Q: What does DFT-r2SCAN give for V4Zn5 (I4/mmm)?
A: The percent change of axes for 1 percent of volume (a) is 0.30 and the percent change of axes for 1 percent of volume (c) is 0.41.

Q: What does DFT-HSE06 give for 3R-copper indium oxide?
A: The formation energy is -1.22 eV per atom.

Task: estimate the DFT-r2SCAN result for Ga2InGe2 (I4/mmm).
Answer: mean Bader basin volume (In) 25.8 Å³, mean Bader basin volume (Ga) 18.2 Å³ and mean Bader basin volume (Ge) 22.3 Å³

Task: estimate the DFT-r2SCAN result for BiLu2O2 (I4/mmm).
Answer: plasma frequency 5.03 eV, rms Fermi velocity 13.1 ×10⁵ m/s, resistivity times mean free path 25.5 ×10⁻¹⁶ Ω m², lowest plasma frequency 0.31 eV, highest plasma frequency 6.16 eV and resistivity times mean free path along best axis 17.0 ×10⁻¹⁶ Ω m²